MgZnGa2Al2O8 (Imm2), -1% biaxial strain in the (001) plane by HSE06 -> distance from magnesium to the furthest atom in its first coordination sphere 1.961 angstrom, strain perpendicular to the (001) plane 1.128 %